Computed values

* triclinic CsAuS2O8 [P-1], in the RbAuS2O8 lattice: G0W0+BSE E_B of the lowest-lying direct exciton 2.539 eV, lowest bright exciton energy 4.695 eV, refractive index at 589 nm including excitonic effects 1.755
* L10 FePt [P4/mmm], Fe 2p core level, reference: LaFePO, in space group 129: r2SCAN meta-GGA binding energy E_B (E_F = 0) 707.40 eV, core-level binding energy shift 0.60 eV, initial-state core-level shift 0.74 eV, core-hole screening contribution to the binding energy shift -0.15 eV
* Rb2BaNp2S7 [I4/mmm]: r2SCAN+rVV10 calculated minimum direct band gap 0.63 eV
* monoclinic SrYF5 [C2/c], lithium at the strontium position: HSE06 hybrid DFT (remark: further charges may be stable) (0/−) level relative to the valence band maximum 0.98 eV, (0/−) level's depth below the conduction band minimum 8.51 eV
* TiS [P63/mmc]: r2SCAN meta-GGA maximum phonon energy 47 meV
* monoclinic Ba5B4O10F2 [C2/c], p-type carriers: r2SCAN+SOC (remark: The holes are so heavy that they may hop rather than move in bands, which the calculation assumes) thermopower at 900 K for a doping level of 1e+18 cm⁻³ 774 μV K⁻¹, thermopower at 900 K for a doping level of 1e+19 cm⁻³ 576 μV K⁻¹, thermopower at 900 K for a doping level of 1e+20 cm⁻³ 377 μV K⁻¹, thermopower at 900 K for a doping level of 1e+21 cm⁻³ 179 μV K⁻¹
* (22-1)-oriented monoclinic CdZn2O3 surface [Cc]: r2SCAN meta-GGA (remark: may be polar) specific surface energy 1.31 J m-2
* orthorhombic Sr3Pd2Au2Ge4 [Immm]: r2SCAN meta-GGA elastic constant C11 132 GPa, elastic constant C12 39.1 GPa, elastic constant C13 67.2 GPa, elastic constant C22 90.9 GPa, elastic constant C23 57.0 GPa, elastic constant C33 122 GPa
* 1T-tantalum carbosulfide: PBEsol+SOC plasma frequency along the a axis 4.7 eV, ω_p (E ∥ c) 0.94 eV
* tetragonal ordered Al0.5Ga0.5P [P-4m2], 1:1 superlattice: OFR2 volume per atom 20.2 A^3/atom
* MgGe(PO4)2 [C2/m]: HSE06 hybrid DFT calculated minimum direct band gap 5.65 eV, calculated band-gap energy (incl. SOC) 5.52 eV
* beta-tellurium trioxide, +3% [0001] uniaxial strain: MACE-MPA-0 (machine-learned potential) strain energy per atom 5.544 meV per atom, applied uniaxial stress (σ > 0 for tension) 5.003 GPa
* tetragonal Sc3CoPt2 [P4/mmm]: LDA (VWN) calculated band gap E_g 0.00 eV
* 4H-SiC (000-1)–Sc3In interface: r2SCAN with HSE06 band edges (remark: this method failed its lab check) n-type SBH 1.04 eV, p-type SBH 2.10 eV
* tetragonal Ta5Mn4Pd [P4/mmm]: r2SCAN meta-GGA density of states at the Fermi level with spin-orbit coupling 0.31 per eV per atom
* monoclinic Na3ScU2Te6 [C2/m]: r2SCAN+rVV10 E above hull 10 meV per atom, atomization energy per atom 4.12 eV/atom, crystal density 5.96 g/cm³, formation energy E_f calculated with spin–orbit coupling (SOC) -1.206 eV/atom
* tetragonal Ba2TaS2Se2 [I4/mmm]: DFT (PBEsol) frequency of the lowest Γ-point optical mode (negative values denote imaginary frequencies) 61.00 cm⁻¹, phonon resistivity ρ_ph perpendicular to c at T = 300 K 57.21 micro-ohm cm, ρ_c (phonon-limited, 300 K) 88.98 micro-ohm cm, electron-phonon coupling parameter 0.330, 300 K electron mean free path 5.010 nm
* monoclinic Fe2ZrI8 [C2/m]: HSE06 hybrid DFT calculated minimum direct band gap 2.40 eV, calculated band-gap energy (incl. SOC) 2.07 eV
* orthorhombic BaSbO2Cl [Cmcm], nitrogen at the oxygen position, at the allowed chemical potentials that minimize its formation energy: r2SCAN with HSE06 band edges (remark: further charges may be stable) defect formation energy at the valence band maximum (q = 0) 2.75 eV, defect formation energy at the valence band maximum (q = -1) 4.32 eV
* Al2O3-MgO-TiO2 glass (molar ratio 40.8:29.6:29.6): r2SCAN+rVV10 (remark: a learned potential made the glass; this method failed its lab check; its conductivities tend to be low) AF thermal conductivity at 100 K 0.573 W/m·K, AF thermal conductivity at 150 K 0.881 W/m·K, AF thermal conductivity at 200 K 1.11 W/m·K, AF thermal conductivity at 250 K 1.27 W/m·K, AF thermal conductivity at 400 K 1.54 W/m·K, AF thermal conductivity at 500 K 1.63 W/m·K
* orthorhombic Sr2YNi2GaO7 [Ima2]: r2SCAN+U VB1–VB2 splitting in the spin channel of the VBM 0.00 eV
* orthorhombic BaCuScSeS2 [Cmcm]: r2SCAN meta-GGA hole eff. mass (a direction) 0.38 m0, hole mass parallel to the c-axis 0.97 m0, m_h* along b 3.1 m0
* tetragonal GaCrWO6 [P42nm]: r2SCAN+U B/G 2.02, P-wave velocity V_P 7.32 km/s, speed of sound (transverse waves) 3.99 km/s, mean sound velocity v_m 4.46 km/s, Debye temperature θ_D 608 K, minimum lattice contribution to the thermal conductivity 1.8 W/m·K
* tetragonal ordered BeSe0.5S0.5 [I-42d], nitrogen at the sulfur position, at the allowed chemical potentials that minimize its formation energy: r2SCAN with HSE06 band edges (remark: further charges may be stable) defect formation energy at the valence band maximum (q = +1) 3.37 eV, defect formation energy at the valence band maximum (q = 0) 2.44 eV, defect formation energy at the valence band maximum (q = -1) 2.72 eV